At the r2SCAN level, orthorhombic ZnSb (Pbca) shows a relative coherence contribution to the lattice thermal conductivity at 300 K (r2SCAN) of 6 %, a mean phonon Γ/ω (r2SCAN, 300 K) of 4.6 %, a largest eigenvalue of κ$_{lat}$ (r2SCAN, phonon BTE, T = 300 K) of 2.74 W/(m·K), a phonon mean free path at which the normalized cumulative κ$_{L}$ reaches 0.5 (BTE with r2SCAN, T = 300 K) of 102.8 nm, a κ$_{L}$ (avg., isotopically pure, 300 K, r2SCAN-BTE) of 2.55 W/(m·K) and a relative weight of four-phonon processes in the scattering of heat-conducting phonons at 300 K (r2SCAN Boltzmann transport) of 9 %.

At the r2SCAN level, Rb$_{2}$Cu$_{2}$TiS$_{4}$ (P4$_{2}$/mcm) shows a relative coherence contribution to the lattice thermal conductivity at 300 K (r2SCAN) of 6 %, a ratio of maximum to minimum directional lattice thermal conductivity at 300 K from the Boltzmann transport equation with the r2SCAN functional of 1.62, a smallest eigenvalue of the κ$_{L}$ tensor at 300 K (r2SCAN-BTE) of 1.37 W/(m·K), a mean phonon Γ/ω (r2SCAN, 300 K) of 2.5 %, a largest eigenvalue of κ$_{lat}$ (r2SCAN, phonon BTE, T = 300 K) of 2.22 W/(m·K) and a phonon mean free path at which the normalized cumulative κ$_{L}$ reaches 0.5 (BTE with r2SCAN, T = 300 K) of 18.5 nm.

According to r2SCAN, La$_{2}$SnS$_{5}$ (Pbam) has a relative coherence contribution to the lattice thermal conductivity at 300 K (r2SCAN) of 9 %, a ratio of maximum to minimum directional lattice thermal conductivity at 300 K from the Boltzmann transport equation with the r2SCAN functional of 2.28, a smallest eigenvalue of the κ$_{L}$ tensor at 300 K (r2SCAN-BTE) of 1.51 W/(m·K), a mean phonon Γ/ω (r2SCAN, 300 K) of 2.4 %, a largest eigenvalue of κ$_{lat}$ (r2SCAN, phonon BTE, T = 300 K) of 3.43 W/(m·K) and a phonon mean free path at which the normalized cumulative κ$_{L}$ reaches 0.5 (BTE with r2SCAN, T = 300 K) of 14.3 nm.